First-principles data

Ca6Au2In (space group Immm) by DFT-r2SCAN → unit-cell volume (36 atoms) 1105 Å³
Li2CN2 (space group I4/mmm) by DFT-r2SCAN → conventional cell volume (10 atoms) 116.4 Å³
Ca4P2O (space group I4/mmm) by PBEsol+D4+SOC → volume of the unit cell 291.4 Å³, number of formula units Z 2
ScNi8P2 (space group C2/m) by DFT-PBEsol → unit cell volume 252.5 Å³, number of atoms in the cell 22
Na4CuTeO6 (space group C2/c) by r²SCAN+U → cell volume (Z = 4) 565.0 Å³, volume per atom 11.77 Å³
Pr2Cd6O8(O2) (space group C2/m) by DFT-r2SCAN → volume of the conventional unit cell (72 atoms) 1103 Å³
alpha-Sr2VO4 by r²SCAN+U → unit cell volume 186.9 Å³, number of formula units Z 2
Ba(BrO3)2 (space group Fdd2) by DFT-HSE06 → conventional cell volume 1331 Å³, number of formula units Z 8
K2NaTa3O9 (space group P-3m1) by HISS+SOC → cell volume V 185.4 Å³, number of formula units Z 1, volume per atom 12.36 Å³
antifluorite Na2S (space group Fm-3m) by DFT-PBE → volume of the conventional unit cell (12 atoms) 282.4 Å³
SrMg2PAs (space group P3m1) by DFT-PBEsol → unit-cell volume (Z = 1) 118.2 Å³
Cd3Hg2Se5 (space group Imm2) by DFT-PBEsol → unit cell volume 571.0 Å³, number of formula units Z 2, volume per atom 28.55 Å³
Y3Ni (space group Pnma) by DFT-r2SCAN → unit cell volume (16 atoms) 426.6 Å³
LaLuZr2O7 (space group Imma) by SevenNet-l3i5 (machine-learned potential) → cell volume (Z = 4) 610.7 Å³
Mg8Al (space group I4/mmm) by DFT-PBEsol → cell volume (Z = 2) 391.2 Å³
ZrTa2C3 (space group Immm) by r²SCAN+rVV10 → volume of the conventional unit cell (12 atoms) 139.3 Å³
cubic Laves phase GdFe2 by DFT-r2SCAN → unit cell volume 402.2 Å³, number of formula units Z 8
In2Ga3Al3Sb8 (space group P3m1) by DFT-HSE06 → unit cell volume 488.8 Å³, number of atoms in the cell 16
Cd3Te2S (space group P3m1) by DFT-r2SCAN → unit cell volume (6 atoms) 190.6 Å³, volume per atom 31.77 Å³
MoReIr2 (space group Pmm2) by DFT-r2SCAN → cell volume V 57.96 Å³, number of formula units Z 1, volume per atom 14.49 Å³
ZrSi5Ge6 (space group C222) by DFT-PBEsol → unit-cell volume (Z = 2) 544.3 Å³
Sc3AgIn2 (space group P4/mmm) by DFT-r2SCAN → volume of the conventional unit cell (Z = 1) 129.4 Å³, volume per atom 21.57 Å³
NaNiMo2O8 (space group P2/c) by PBE+U → unit cell volume (Z = 2) 286.1 Å³
B2 HfCo (space group Pm-3m) by DFT-r2SCAN → unit cell volume (2 atoms) 31.82 Å³, volume per atom 15.91 Å³
ZrTiN2 (space group P-6m2) by SCAN → cell volume 43.17 Å³, number of atoms in the cell 4
ScSi2 (space group Cmcm) by GAM (remark: doubtful: it relaxed to a cell whose proportions differ from the given one's by over 8%) → volume of the conventional unit cell 167.6 Å³, number of formula units Z 4, volume per atom 13.97 Å³
19H-SiC by Vashishta (force field) → unit cell volume 391.5 Å³, number of atoms in the cell 38
AuCu3-type ScIn3 (space group Pm-3m) by DFT-PBEsol → cell volume V 88.11 Å³, number of atoms in the cell 4, volume per atom 22.03 Å³
BiSeCl (space group P2_1/m) by SevenNet-0+D3(BJ) (machine-learned potential) (remark: doubtful: it relaxed to a cell whose proportions differ from the given one's by over 8%) → volume of the unit cell (Z = 2) 174.0 Å³
Hf2TiSiC4 (space group P3m1) by DFT-PBEsol → cell volume 109.6 Å³, number of formula units Z 1
Li2PbMnF6 (space group R3) by r²SCAN+U → volume of the unit cell (hexagonal axes, Z = 3) 354.6 Å³
MoSeTe (space group Pmma) by PBE+D3(BJ) → volume of the unit cell 264.2 Å³, number of formula units Z 4